In4NP3 (Pmm2), P(N)⁰ center, 32-atom simulation cell, with respect to the elemental phases / DFT-HSE06 / defect formation enthalpy ΔHf -1.38 eV
interface between a-In0.8Ta0.2O1.7 and gallium nitride / DFT-r2SCAN (remark: a learned potential made the glass) / density ρ of the insulating film 6.94 g/cm³ / ion-clamped dielectric constant of the insulator 4.20
KSbIF3 (P-1) / r2SCAN + spin-orbit coupling / valence-band spin-splitting energy 0.00 meV / valence-band spin-splitting strength αv 0.00 eV Å / spin splitting of the conduction band 0.00 meV / spin-splitting coefficient α for conduction electrons 0.00 eV Å
CaAl2O4 (P2_1) / HSE06 with spin-orbit coupling / calculated Eg 6.02 eV
V12PtGa3 (Pmmm) / DFT-r2SCAN / E_form -0.32 eV/atom
Cs2LiNp3O12 (R-3m) / DFT-r2SCAN / mean Bader charge on cesium atoms 0.92 e / mean Bader charge on lithium atoms 0.92 e / mean Bader charge on neptunium atoms 2.97 e / mean Bader charge on oxygen atoms -0.97 e
ScInS2 (R3m) / PET-OMat-S (machine-learned potential) / C44 17.96 GPa / Poisson's ratio (Voigt–Reuss–Hill average) 0.277 / polycrystalline longitudinal elastic wave velocity vl 4.461 km/s / vt (polycrystal) 2.479 km/s / θD from the mean sound velocity 289.4 K
ScHfTaO6 (P42nm), at 300 K / DFT-r2SCAN / phonon frequency below which 50% of the heat is carried for a grain size of 100 nm 92 1/cm / phonon frequency below which 90% of the heat is carried for a grain size of 100 nm 253 1/cm
AuGaSe2 (I-42m) / r2SCAN+rVV10 / shortest Au–Se bond length 2.40 angstrom / shortest Ga–Se bond length 2.49 angstrom
Rb3Pa3HfSe8 (R-3m) / r2SCAN+rVV10 / V/N 31.4 Å³ per atom
CaO2H2(0001) grown on tristrontium silicate (101) / r2SCAN+rVV10 with HSE06 band edges / band offset VBM(CaO2H2) − VBM(Sr3SiO5) -1.10 eV / band offset CBM(CaO2H2) − CBM(Sr3SiO5) -0.566 eV
TaIr3Ga2 (P4/mmm) / DFT-r2SCAN / Ta 5d partial density of states at the Fermi level per eV per Ta atom 0.66 / Ir 5d partial density of states at the Fermi level per eV per Ir atom 0.22 / Ga 4s partial density of states at the Fermi level per eV per Ga atom 0.017 / Ga 4p partial density of states at the Fermi level per eV per Ga atom 0.068
SrB6 (Pm-3m) / PET-MAD-S 1.6 (machine-learned potential) / polycrystalline longitudinal elastic wave velocity vl 8.905 km/s / vt (polycrystal) 5.549 km/s / θD from the mean sound velocity 832.0 K; vs lab value: Debye temperature = 889 K
Au2TeS (Cmc21) / DFT (LDA) / near-Fermi-level density of states (DOS, window half-width ≈ 0.4 eV) 0.231 states/eV per atom
Nb2RuPtSn2(1 0 1) slab (I-42d), terminated by a half layer of NbSn over Pt, NbSn and Ru, from the bulk band edges / DFT-r2SCAN / surface EA 3.90 eV
CaNiAl4 (Pmma) / DFT-r2SCAN / Ni NQCC (absolute value) 5.79 MHz / highest ν_NQR(Ni) 3.12 MHz